Ba₅Sb₂O₁₀ (#36) was studied in r2SCAN (remark: signs depend on the cell's orientation), where its second-harmonic coefficient (d32) equals 1.30 pm/V, its second-harmonic coefficient (d31) equals -0.89 pm/V and its second-harmonic coefficient (d33) equals 0.04 pm/V.
Bi2MgHfO6 (R3) was studied in r2SCAN (remark: signs depend on the cell's orientation), where its second-harmonic coefficient (d31) equals -7.78 pm/V, its second-harmonic coefficient (d22) equals -3.91 pm/V, its second-harmonic coefficient (d33) equals -3.66 pm/V and its second-harmonic coefficient (d11) equals -1.39 pm/V.
In₂ZnTe₃Se (#1) was studied in r2SCAN (remark: signs depend on the cell's orientation), where its second-harmonic coefficient (d13) equals 4.69 pm/V, its second-harmonic coefficient (d16) equals -3.44 pm/V, its second-harmonic coefficient (d33) equals 3.12 pm/V and its second-harmonic coefficient (d22) equals 0.57 pm/V.
Within r2SCAN, half-Heusler FeTaSb (#216) (remark: signs depend on the cell's orientation) is found to have a second-harmonic coefficient (d14) of 79.5 pm/V.
Sr2Ag2TeSeF2 (P4mm) was studied in r2SCAN (remark: signs depend on the cell's orientation), where its second-harmonic coefficient (d31) equals 2.71 pm/V and its second-harmonic coefficient (d33) equals 2.37 pm/V.
Within r2SCAN, SnOF₂ (#29) (remark: signs depend on the cell's orientation) is found to have a second-harmonic coefficient (d33) of 3.26 pm/V, a second-harmonic coefficient (d32) of -0.75 pm/V and a second-harmonic coefficient (d31) of 0.16 pm/V.
RhIn₇GeO₈ (#216) was studied in r2SCAN (remark: signs depend on the cell's orientation), where its second-harmonic coefficient (d14) equals 42.7 pm/V.
Zn₃Mg₂SeS₄ (#119) was studied in r2SCAN (remark: signs depend on the cell's orientation), where its second-harmonic coefficient (d31) equals -5.82 pm/V.
Within r2SCAN, YInAs₂O₈ (#119) (remark: signs depend on the cell's orientation) is found to have a second-harmonic coefficient (d31) of -0.23 pm/V.
Zn₂MgO₃ (#44) was studied in r2SCAN (remark: signs depend on the cell's orientation), where its second-harmonic coefficient (d31) equals -5.64 pm/V, its second-harmonic coefficient (d32) equals 5.18 pm/V and its second-harmonic coefficient (d33) equals -0.35 pm/V.
Pb₂BO₃Br (#150) was studied in r2SCAN (remark: signs depend on the cell's orientation), where its second-harmonic coefficient (d11) equals -4.64 pm/V.
titanium niobate (TiNb₂O₇) (#8) was studied in r2SCAN (remark: signs depend on the cell's orientation), where its second-harmonic coefficient (d33) equals -10.6 pm/V, its second-harmonic coefficient (d11) equals -1.15 pm/V, its second-harmonic coefficient (d12) equals -1.09 pm/V, its second-harmonic coefficient (d32) equals -0.79 pm/V, its second-harmonic coefficient (d31) equals 0.22 pm/V and its second-harmonic coefficient (d13) equals 0.11 pm/V.